Calculated properties

| Formula | Symmetry | Method | Result |
|---|---|---|---|
| YNbPt₂Sn₂ | Pmn2₁, No. 31 | hybrid DFT (HSE06) | high-frequency dielectric constant 16.8; optical refractive index 4.10; linear birefringence 0.027; sub-bandgap reflectance 0.369; electronic polarizability α_e 26.4 Å³ per formula unit |
| ErPdSb | F-43m | DFT (r2SCAN) | high-frequency dielectric constant 15.8; lattice contribution to the static dielectric constant 2.40; optical refractive index 3.98; linear birefringence 0.000; sub-bandgap reflectance 0.358; electronic polarizability α_e 13.7 Å³ per formula unit |
| SrAg₂SiSe₄ | I222, No. 23 | hybrid DFT (HSE06) | high-frequency dielectric constant 6.46; optical refractive index 2.54; linear birefringence 0.253; sub-bandgap reflectance 0.189; electronic polarizability α_e 30.3 Å³ per formula unit |
| ErFe3(BO3)4 | R32 | hybrid DFT (HSE06) | high-frequency dielectric constant 3.83; optical refractive index 1.96; linear birefringence 0.077; sub-bandgap reflectance 0.105; electronic polarizability α_e 23.0 Å³ per formula unit |
| NaNpO2(CO3) | Pmn21 | hybrid DFT (HSE06) | high-frequency dielectric constant 2.66; optical refractive index 1.63; linear birefringence 0.066; sub-bandgap reflectance 0.058; electronic polarizability α_e 9.68 Å³ per formula unit |
| CsAuF4 | Immm | DFT (r2SCAN) | high-frequency dielectric constant 2.51; lattice contribution to the static dielectric constant 2.70; optical refractive index 1.58; linear birefringence 0.169; sub-bandgap reflectance 0.051; electronic polarizability α_e 9.05 Å³ per formula unit |
| K₄BaU₃O₁₂ | Im3̄m, No. 229 | hybrid DFT (HSE06) | high-frequency dielectric constant 3.70; optical refractive index 1.92; linear birefringence 0.000; sub-bandgap reflectance 0.100; electronic polarizability α_e 38.8 Å³ per formula unit |
| CuSbS3 | R-3 | r2SCAN and r2SCAN+rVV10 | high-frequency dielectric constant 11.8; lattice contribution to the static dielectric constant 3.88; optical refractive index 3.44; linear birefringence 1.193; sub-bandgap reflectance 0.302; electronic polarizability α_e 19.3 Å³ per formula unit |
| Ba₃TeS₂ | P3̄m1, No. 164 | hybrid DFT (HSE06) | high-frequency dielectric constant 4.70; optical refractive index 2.17; linear birefringence 0.017; sub-bandgap reflectance 0.136; electronic polarizability α_e 28.4 Å³ per formula unit |
| LiMnF4·H2O | Pnma | r2SCAN+U and HSE06 | high-frequency dielectric constant 2.30; lattice contribution to the static dielectric constant 4.13; optical refractive index 1.52; linear birefringence 0.036; sub-bandgap reflectance 0.042; electronic polarizability α_e 6.37 Å³ per formula unit |
| tetragonal lanthanum oxyfluoride | - | hybrid DFT (HSE06) | high-frequency dielectric constant 3.20; optical refractive index 1.79; linear birefringence 0.098; sub-bandgap reflectance 0.080; electronic polarizability α_e 4.89 Å³ per formula unit |
| CaBi₄S₇ | Cm, No. 8 | hybrid DFT (HSE06) | high-frequency dielectric constant 9.69; optical refractive index 3.11; linear birefringence 0.449; sub-bandgap reflectance 0.264; electronic polarizability α_e 54.6 Å³ per formula unit |
| Ba5Ir2O10 | C2221 | hybrid DFT (HSE06) | high-frequency dielectric constant 5.07; optical refractive index 2.25; linear birefringence 0.343; sub-bandgap reflectance 0.148; electronic polarizability α_e 38.1 Å³ per formula unit |
| SrMo₂(PO₄)₃ | P1̄, No. 2 | hybrid DFT (HSE06) | high-frequency dielectric constant 3.15; optical refractive index 1.77; linear birefringence 0.080; sub-bandgap reflectance 0.078; electronic polarizability α_e 24.6 Å³ per formula unit |
| CaBi₂O₄ | C2/c, No. 15 | r2SCANh | high-frequency dielectric constant 4.27; lowest Γ-point optical vibrational wavenumber 32 1/cm; max. Gamma-point phonon frequency (incl. LO/TO splitting) 678 1/cm |
| Ag2IrF6 | C2/m | hybrid DFT (HSE06) | high-frequency dielectric constant 3.06; optical refractive index 1.75; linear birefringence 0.052; sub-bandgap reflectance 0.074; electronic polarizability α_e 12.9 Å³ per formula unit |